1. Rh3InSnSe2 (space group R-3m), (0001) surface: the study of adsorption in HSE06 (starting from r2SCAN+rVV10's structures) adsorption energy of H by HSE06 -0.71 eV
2. CaPdCu (space group Pnma), (101) surface: the study of adsorption in HSE06 (starting from r2SCAN's structures) adsorption energy of H by HSE06 -0.361 eV, adsorption energy of CO by HSE06 -1.11 eV, adsorption energy of H less that of CO by HSE06 0.75 eV
3. Ti$_{5}$Nb$_{3}$ (space group Pmm2), (0 0 1) facet: the study of adsorption in HSE06 (starting from r2SCAN's structures) adsorption energy of H by HSE06 -0.862 eV